Within HSE06, cubic CoPt₃ [Pm3̄m, No. 221] (+2% equibiaxial strain in (110)) is found to have a theoretical VBM–CBM gap of 0.00 eV.
orthorhombic Fe₈RhS₈ [Fmmm, No. 69] was studied in HSE06, where its theoretical VBM–CBM gap equals 0.32 eV.
Within r2SCAN+rVV10, AuBO3 [P21/c] is found to have a theoretical VBM–CBM gap of 1.48 eV.
tetragonal Sb₂ScV₂Zr [I4mm, No. 107] was studied in LDA, where its theoretical VBM–CBM gap equals 0.00 eV.